Simulation summary

crystal	space group	functional	net magnetic moment [μB per formula unit]
Ru2CuBe3	P-3m1	DFT-r2SCAN	0.00
C12H8Br2N4Ni	P-1	r2SCAN+rVV10	0.00